Simulation summary

Calculations on triclinic PbSnTe2 (space group P1) with rev-vdW-DF2 yield a cell volume (16 atoms) of 525.7 Å³ and a volume per atom of 32.86 Å³.
Calculations on orthorhombic Hg2SiO4 (space group Fddd) with MACE-MPA-0+D3(BJ) (machine-learned potential) yield a cell volume (Z = 8) of 817.0 Å³.
With r2SCAN, we obtain for tetragonal LaMgMnGe2 (space group I-4m2) a cell volume (10 atoms) of 209.2 Å³ and a volume per atom of 20.92 Å³.
With r2SCAN, we obtain for rhombohedral Mg3Ga2O6 (space group R3m) a cell volume (hexagonal axes) of 364.8 Å³ and a number of atoms in the cell of 33.
Calculations on hexagonal TlAgS (space group P-6m2) with MS0 yield a cell volume (Z = 1) of 73.14 Å³.
With PET-OMat-S (machine-learned potential), we obtain for hexagonal HfZrN2 (space group P-6m2) a cell volume of 191.0 Å³ and a number of atoms in the cell of 16.
With r2SCAN, we obtain for triclinic Ag2AuIn2Sb2 (space group P-1) a cell volume (Z = 1) of 170.8 Å³ and a volume per atom of 24.40 Å³.
With r2SCAN, we obtain for tetragonal Y2CuZn4Ga3 (space group P-4m2) a cell volume of 175.6 Å³ and a number of formula units Z of 1.
Calculations on orthorhombic ZrSi6C3Ge4 (space group Imm2) with r2SCAN yield a cell volume of 466.0 Å³ and a number of atoms in the cell of 28.
With PBE, we obtain for rutile ZnF2 (space group P42/mnm) a cell volume of 73.32 Å³ and a number of formula units Z of 2.
With PBEsol, we obtain for tetragonal Ta3MnRh4 (space group I4/mmm) a cell volume of 235.7 Å³, a number of formula units Z of 2 and a volume per atom of 14.73 Å³.
Calculations on tetragonal TlBi (space group P4/mmm) with PBE yield a cell volume (2 atoms) of 64.78 Å³.
Calculations on trigonal MgCd3Zn4O8 (space group P3m1) with MACE-MPA-0 (machine-learned potential) yield a cell volume of 223.9 Å³, a number of formula units Z of 1 and a volume per atom of 13.99 Å³.
Calculations on PbSiGe18 (space group Pm) with PET-MAD-S 1.6 (machine-learned potential) yield a cell volume of 473.7 Å³ and a number of formula units Z of 1.
Calculations on PbAcInCl6 (space group P42nm) with r²SCAN+rVV10 yield a cell volume (Z = 2) of 642.8 Å³ and a volume per atom of 35.71 Å³.
With PET-OMAD-S (machine-learned potential), we obtain for monoclinic GaIn3O6 (space group Cm) a cell volume of 249.0 Å³, a number of formula units Z of 2 and a volume per atom of 12.45 Å³.
Calculations on cubic TiFeIrAl (space group F-43m) with rMS-RPBEl yield a cell volume (Z = 4) of 211.7 Å³.
Calculations on triclinic Nb3VO10 (space group P1) with r2SCAN yield a cell volume of 162.6 Å³ and a number of atoms in the cell of 14.
With r²SCAN+rVV10, we obtain for tetragonal InTe (space group P4/nmm) a cell volume of 123.2 Å³, a number of atoms in the cell of 4 and a volume per atom of 30.81 Å³.
With B3LYP, we obtain for orthorhombic Li2Mo2O5(SeO3)2 (space group Pmn21) a cell volume of 2783 Å³ and a number of formula units Z of 12.
With LDA, we obtain for BiAlO3 (space group P63/mmc) a cell volume (Z = 2) of 125.8 Å³.
Calculations on rhombohedral Ag3S8 (space group R-3) with PBE yield a cell volume (hexagonal axes, 33 atoms) of 703.9 Å³.
Calculations on orthorhombic In2GaN3 (space group Imm2) with PET-MAD-S 1.6 (machine-learned potential) yield a cell volume (Z = 2) of 168.9 Å³ and a volume per atom of 14.07 Å³.
With MACE-MPA-0 (machine-learned potential), we obtain for monoclinic HfZr3O8 (space group C2/m) a cell volume of 271.2 Å³, a number of atoms in the cell of 24 and a volume per atom of 11.30 Å³.